Formula, Space group, Method, Remark, Result, measured
MgPt2Zn2Ga2, R-3m, r²SCAN, -, ΔE_hull 23 meV per atom; cohesive energy per atom 3.68 eV/atom; electronic DOS g(E_F) 0.21 per eV per atom; Sommerfeld parameter γ from the bare DOS at E_F 3.50 mJ/(mol K²); theoretical density 10.23 g/cm³; spin-orbit-corrected formation energy per atom -0.566 eV/atom, -
LaSn5, Immm, r²SCAN, -, ΔE_hull 36 meV per atom; cohesive energy per atom 3.71 eV/atom; electronic DOS g(E_F) 0.49 per eV per atom; Sommerfeld parameter γ from the bare DOS at E_F 6.84 mJ/(mol K²); theoretical density 7.14 g/cm³; spin-orbit-corrected formation energy per atom -0.339 eV/atom, -
WC-type MoN, P-6m2, PBEsol+DMFT, -, Sommerfeld constant 3.028 mJ/(mol K²), -
Y2Ru, I4/mcm, r²SCAN, -, ΔE_hull 30 meV per atom; cohesive energy per atom 5.14 eV/atom; electronic DOS g(E_F) 0.62 per eV per atom; Sommerfeld parameter γ from the bare DOS at E_F 4.38 mJ/(mol K²); theoretical density 6.32 g/cm³, -
Cs2NiP2S6, P21/c, r2SCAN+rVV10, -, vibrational entropy at 50 K 59 J/(mol K); vibrational entropy at 100 K 143 J/(mol K); vibrational entropy at 200 K 272 J/(mol K); vibrational entropy at 298 K 362 J/(mol K); vibrational entropy at 600 K 540 J/(mol K); vibrational entropy at 1000 K 676 J/(mol K), -
Au2Al, -, r²SCAN, -, relative formation volume ΔV_f/V_elements -3.06 %; formation energy -92.1 kJ/mol; signed distance to the convex hull of competing phases (negative if stable) -3.0 kJ/mol, -
Zn4PF5, P2, "PET-MAD, harmonic, at constant volume, on a structure that the potential relaxed and DFT didn't", -, "constant-volume heat capacity C_V at 298 K (MLIP, harmonic approximation) 219 J/(mol K)", -
Y4RhS3, Cmmm, r²SCAN, -, ΔE_hull 44 meV per atom; cohesive energy per atom 5.72 eV/atom; electronic DOS g(E_F) 0.61 per eV per atom; Sommerfeld parameter γ from the bare DOS at E_F 11.60 mJ/(mol K²); theoretical density 5.24 g/cm³, -
Ca2ZnGa3, Cm, r²SCAN, -, ΔE_hull 0.0 meV per atom; cohesive energy per atom 2.91 eV/atom; electronic DOS g(E_F) 0.31 per eV per atom; Sommerfeld parameter γ from the bare DOS at E_F 4.38 mJ/(mol K²); theoretical density 4.73 g/cm³, -
NbW2Si6, C222, PBEsol+DMFT, -, Sommerfeld constant 4.986 mJ/(mol K²), -
khatyrkite (CuAl2), -, r²SCAN, -, ΔE_hull 52 meV per atom; cohesive energy per atom 3.85 eV/atom; electronic DOS g(E_F) 0.32 per eV per atom; Sommerfeld parameter γ from the bare DOS at E_F 2.28 mJ/(mol K²); theoretical density 4.52 g/cm³, "density = 4.34 g/cm³ (θ, tetragonal)"
Sc6Zn3Al, P21/m, r²SCAN, -, ΔE_hull 54 meV per atom; cohesive energy per atom 3.53 eV/atom; electronic DOS g(E_F) 0.74 per eV per atom; Sommerfeld parameter γ from the bare DOS at E_F 17.5 mJ/(mol K²); theoretical density 4.11 g/cm³, -
Sr3Pd16O32, P-1, r²SCAN, -, ΔE_hull 15 meV per atom; cohesive energy per atom 3.99 eV/atom; electronic DOS g(E_F) 0.28 per eV per atom; Sommerfeld parameter γ from the bare DOS at E_F 33.1 mJ/(mol K²); theoretical density 6.73 g/cm³, -
rhombohedral BaTiO3, -, PBEsol, -, entropy at 298.15 K 107.45 J/(mol K), BaTiO3 (P4mm): standard entropy = 107.9 J/(mol K) (298 K)
Ni5Sb2, -, r²SCAN, -, relative formation volume ΔV_f/V_elements -19.6 %; formation energy -84.7 kJ/mol; signed distance to the convex hull of competing phases (negative if stable) 13.3 kJ/mol; modulus of elasticity in tension 156 GPa; incompressibility 165 GPa; shear modulus G 58 GPa, -
NbPSe, P4/nmm, PBEsol+DMFT, -, Sommerfeld constant 3.981 mJ/(mol K²), -
SrPt2Cd4, P42/mnm, "r2SCAN+rVV10, harmonic, at constant volume", -, harmonic vibrational heat capacity at 298 K calculated with r2SCAN 170.8 J/(mol K), -
V4CrAl, C2/m, r²SCAN, -, ΔE_hull 107 meV per atom; cohesive energy per atom 4.37 eV/atom; electronic DOS g(E_F) 0.72 per eV per atom; Sommerfeld parameter γ from the bare DOS at E_F 10.20 mJ/(mol K²); theoretical density 5.74 g/cm³, -
Zr2Fe8Si3Ge, Amm2, PBEsol+DMFT, -, Sommerfeld constant 80.28 mJ/(mol K²), -
Ni2PdTe6, P-31m, r2SCAN+rVV10, -, ΔE_hull 4 meV per atom; cohesive energy per atom 3.53 eV/atom; electronic DOS g(E_F) 0.46 per eV per atom; Sommerfeld parameter γ from the bare DOS at E_F 9.81 mJ/(mol K²); theoretical density 7.84 g/cm³; spin-orbit-corrected formation energy per atom -0.273 eV/atom, -
Ba2YMoO6, P-1, r2SCAN+U, -, heat capacity at constant volume (50 K) 51 J/(mol K); heat capacity at constant volume (100 K) 113 J/(mol K); heat capacity at constant volume (200 K) 179 J/(mol K); heat capacity at constant volume (298 K) 208 J/(mol K); heat capacity at constant volume (600 K) 237 J/(mol K); heat capacity at constant volume (1000 K) 245 J/(mol K), -
RhCuZnGa, F-43m, r²SCAN, -, ΔE_hull 75 meV per atom; cohesive energy per atom 3.76 eV/atom; electronic DOS g(E_F) 0.39 per eV per atom; Sommerfeld parameter γ from the bare DOS at E_F 3.68 mJ/(mol K²); theoretical density 9.53 g/cm³, -
HfZrB4, P6/mmm, r²SCAN, -, ΔE_hull 0.0 meV per atom; cohesive energy per atom 7.20 eV/atom; electronic DOS g(E_F) 0.09 per eV per atom; Sommerfeld parameter γ from the bare DOS at E_F 1.26 mJ/(mol K²); theoretical density 8.59 g/cm³; spin-orbit-corrected formation energy per atom -1.068 eV/atom, -
CaZr2Ir2, I4/mmm, r²SCAN, -, ΔE_hull 2 meV per atom; cohesive energy per atom 6.32 eV/atom; electronic DOS g(E_F) 0.70 per eV per atom; Sommerfeld parameter γ from the bare DOS at E_F 8.30 mJ/(mol K²); theoretical density 8.99 g/cm³; spin-orbit-corrected formation energy per atom -0.771 eV/atom, -
Rh3Zn2Ga, P4/mmm, r²SCAN, -, ΔE_hull 12 meV per atom; cohesive energy per atom 4.28 eV/atom; electronic DOS g(E_F) 0.33 per eV per atom; Sommerfeld parameter γ from the bare DOS at E_F 4.74 mJ/(mol K²); theoretical density 10.57 g/cm³, -
B2 ScIr, -, first-order quasi-harmonic phonons in HSE06 (with r2SCAN's k-mesh correction), -, "orientationally averaged CLTE at T = 300 K calculated with HSE06 7.0 ppm/K; mean linear thermal expansion coefficient from 300 to 1000 K calculated with HSE06 7.4 ppm/K; thermodynamic Grüneisen parameter at 300 K calculated with the HSE06 hybrid functional 1.65; isochoric temperature derivative of pressure at 300 K from the HSE06 hybrid functional 3.84 MPa/K; K_R (300 K, HSE06) 180.0 GPa; heat capacity at constant pressure at 300 K by HSE06 46.8 J/(mol K)", -
Ca3Se2Te, P-3m1, r²SCAN, -, entropy at 298.15 K 219.96 J/(mol K), -
Pd3Pt2Ni3, R3m, PBEsol+DMFT, -, Sommerfeld constant 73.584 mJ/(mol K²), -
YScFe4B4, P4/mmm, r²SCAN, -, ΔE_hull 60 meV per atom; cohesive energy per atom 5.56 eV/atom; electronic DOS g(E_F) 0.34 per eV per atom; Sommerfeld parameter γ from the bare DOS at E_F 7.9 mJ/(mol K²); theoretical density 5.95 g/cm³, -
non-crystalline (La2O3)0.471(TiO2)0.529, -, r2SCAN+rVV10, a learned potential made the glass, vibrational entropy (300 K) 2.77 k_B per atom; zero-point vibrational energy (ZPVE) 59.5 meV per atom, -
Ni3Ge2, Pmmn, "r2SCAN, harmonic, at constant volume", -, harmonic vibrational heat capacity at 298 K calculated with r2SCAN 116.5 J/(mol K), -
Sr2InGaN, P21/m, r2SCAN+rVV10, -, ΔE_hull 54 meV per atom; cohesive energy per atom 3.55 eV/atom; electronic DOS g(E_F) 0.36 per eV per atom; Sommerfeld parameter γ from the bare DOS at E_F 4.30 mJ/(mol K²); theoretical density 4.85 g/cm³, -